Computed values

formula	space group	system	theory	remark	result
La$_{2}$Mg$_{2}$Rh$_{4}$B	I4/mmm, #139	-	r²SCAN	-	calculated E$_{g}$ 0.00 eV
junction between Hg$_{0.5}$Zn$_{0.125}$Cd$_{0.375}$Te and Cd$_{0.3125}$Mg$_{0.6875}$Te on a (001) CdTe substrate	-	-	HSE06 + SOC	-	E$_{c}$(Cd$_{0.3125}$Mg$_{0.6875}$Te) - E$_{c}$(Hg$_{0.5}$Zn$_{0.125}$Cd$_{0.375}$Te) 1.186 eV; E$_{v}$(Hg$_{0.5}$Zn$_{0.125}$Cd$_{0.375}$Te) - E$_{v}$(Cd$_{0.3125}$Mg$_{0.6875}$Te) 0.690 eV; calculated E$_{g}$(Hg$_{0.5}$Zn$_{0.125}$Cd$_{0.375}$Te) 0.438 eV; calculated E$_{g}$(Cd$_{0.3125}$Mg$_{0.6875}$Te) 2.313 eV
Cu$_{3}$Si	I4/mmm, #139	-	r²SCAN	-	bare conduction-electron plasma energy E$_{p}$ 8.07 eV; lowest-energy plasmon 18.84 eV; negative of the ratio of the real to the imaginary part of the permittivity at 633 nm 0.91; solar absorptance of an opaque sample 26 %; T$_{vis}$ of a 10 nm film 34 %; width of the hyperbolic frequency range 0.00 eV
Fe$_{3}$Pt	P4/mmm, #123	-	LDA	doubtful	average electron speed at the Fermi level 2.508 10⁵ m/s
MnSb2O6Se	C2/c	-	r2SCAN+U	has imaginary modes	most negative vibrational frequency of the lattice -134 cm⁻¹; maximum phonon frequency 796 cm⁻¹; highest Γ-point LO phonon wavenumber 795 cm⁻¹
BaNi(CO$_{3}$)$_{2}$	R-3, #148	-	r2SCAN+U shifted to the HSE06 gap	-	energy at which direct absorption first reaches 1 per micrometre 5.48 eV; calculated absorption threshold measured from the band-gap energy 0.23 eV; energy at which direct absorption first reaches 10 per micrometre 6.32 eV; direct absorption coefficient at 589 nm 0.00 per μm; ideal solar cell efficiency for a 0.5 μm thick absorber with direct absorption only 0.0 %
HfNi4Al	F-43m	-	r²SCAN	-	shear modulus μ 80.6 GPa; E 213 GPa; Poisson ratio (ν) 0.32; ρ 9.69 g cm⁻³; bulk modulus B 197 GPa; Ranganathan–Ostoja-Starzewski anisotropy index 0.28
InBNP	P3m1, #156	at a pressure of 2.5 GPa	MS1	-	cell volume per atom 13.7 A^3/atom
Cs$_{2}$Cd$_{3}$S$_{4}$	Ibam, #72	-	r2SCAN+rVV10	-	shear modulus μ 14 GPa; E 35 GPa
Li$_{4}$CrNbTe$_{2}$O$_{12}$	P1, #1	-	r2SCAN shifted to the HSE06 gap	-	energy at which direct absorption first reaches 1 per micrometre 3.38 eV; calculated absorption threshold measured from the band-gap energy 0.62 eV; energy at which direct absorption first reaches 10 per micrometre 5.00 eV; direct absorption coefficient at 589 nm 0.00 per μm; ideal solar cell efficiency for a 0.5 μm thick absorber with direct absorption only 2.0 %
La2Pt4In3Si	P-4m2	-	r²SCAN	-	DOS at E$_{F}$ 0.56 per eV per atom
Sr2SnS4	Ama2	Sr vacancy, site 4b at 0.25 0.19 0.46	HSE06	-	E(-2/0) - E$_{VBM}$ 1.29 eV; E$_{CBM}$ - E(-2/0) 2.32 eV
C$_{12}$H$_{12}$BrP	C2/m, #12	-	r2SCAN+rVV10	-	principal component of the electric field gradient at the phosphorus site -2.80 ×10²¹ V/m²; η$_{Q}$(P) 0.34; principal component of the electric field gradient at the bromine site -3.52 ×10²¹ V/m²; η$_{Q}$(Br) 0.60; size of the Br NMR quadrupolar coupling C$_{Q}$ 26.3 MHz; highest zero-field quadrupole resonance frequency of the Br nuclei 13.9 MHz
BaCaMg$_{2}$Si$_{2}$	P-3m1, #164	-	r²SCAN	without LO-TO splitting	maximum zone-center phonon frequency (no LO-TO splitting) 316 cm⁻¹
ordered LuSe$_{0.8}$S$_{0.2}$	I4/mmm, #139	-	LDA	-	N(E) within ~0.2 eV of E$_{F}$ 0.404 states/eV per atom
Rb$_{2}$YZn$_{3}$F$_{12}$	R-3m, #166	-	r²SCAN	-	reflectance at 450 nm 2 %; reflectance at 550 nm 2 %; reflectance at 633 nm 2 %; reflectance at 650 nm 2 %
CaAu$_{4}$Ge	Pmma, #51	-	r²SCAN	-	principal component of the electric field gradient at the calcium site -1.29 ×10²¹ V/m²; η$_{Q}$(Ca) 0.58; size of the Ca NMR quadrupolar coupling C$_{Q}$ 1.27 MHz; highest zero-field quadrupole resonance frequency of the Ca nuclei 0.262 MHz; principal component of the electric field gradient at the germanium site 9.74 ×10²¹ V/m²
AlGeTe	R-3m	-	r2SCAN+rVV10	-	shear modulus μ 21 GPa; E 51 GPa
GdCuO$_{2}$	Pnma, #62	-	r²SCAN	-	shear modulus μ 39 GPa; E 106 GPa
CdZn$_{4}$S$_{3}$Se$_{2}$	R3m, #160	-	LDA	-	CBM effective mass 0.12 m_e
KVBr$_{4}$	P-1, #2	-	r2SCAN+U+rVV10	-	shortest V–Br bond length 2.51 angstrom; shortest K–Br bond length 3.24 angstrom
Cs$_{2}$TiF$_{4}$Cl$_{2}$	C2/m, #12	at a pressure of 3 GPa	LDA	-	min. optical phonon freq. at Γ (imag. as negative) 52.60 cm⁻¹
Pb$_{2}$MgWO$_{6}$	Fm-3m, #225	-	r²SCAN	-	elastic constant C$_{11}$ 237 GPa; elastic constant C$_{12}$ 102 GPa; elastic constant C$_{44}$ 74.9 GPa
KBaAs	P6$_{3}$/mmc, #194	-	r2SCAN+rVV10	-	m$_{e}$* (∥ ab) 0.47 m_e; electron effective mass along c 0.25 m_e
(1 1 0) MnSO$_{4}$ surface	Cmcm, #63	half a layer of Mn termination above O, from the bulk band edges	r2SCAN+U	-	surface ionization potential (IP) 6.52 eV
C$_{19}$H$_{20}$O	Cmc2$_{1}$, #36	-	r2SCAN+rVV10	-	CBM effective mass 15.00 m_e
LaRuSn	C2/m, #12	neutral vacant ruthenium site, relative to the pure elements, supercell of 36 atoms	r²SCAN	-	defect formation energy 0.30 eV
Sr$_{2}$NH	R-3m, #166	conduction-band electrons	r2SCAN + SOC	-	thermopower S with 1e+18 carriers/cm³ at 300 K -550 uV/K; thermopower S with 1e+19 carriers/cm³ at 300 K -354 uV/K; thermopower S with 1e+20 carriers/cm³ at 300 K -170 uV/K; thermopower S with 1e+21 carriers/cm³ at 300 K -54 uV/K
film of ZrPtGe (001) on LaMg (100)	-	-	r2SCAN+rVV10	-	ideal work of separation 3.65 J m-2; closest atomic contact across the interface 2.66 angstrom; contact potential difference (CPD) 2.24 eV
BaSrCuZn	R3m, #160	-	r2SCAN+rVV10	-	shear modulus μ 7.1 GPa; E 19.0 GPa; Poisson ratio (ν) 0.34; ρ 4.26 g cm⁻³; bulk modulus B 18.7 GPa; Ranganathan–Ostoja-Starzewski anisotropy index 1.5
ScCuSi$_{2}$	Cmcm, #63	-	r²SCAN	-	DOS at E$_{F}$ 0.22 per eV per atom
MnVCl$_{6}$	P1, #1	-	HSE06	-	magnitude of the largest Mn magnetic moment within atomic spheres 3.80 Bohr magnetons; magnitude of the largest V magnetic moment within atomic spheres 1.71 Bohr magnetons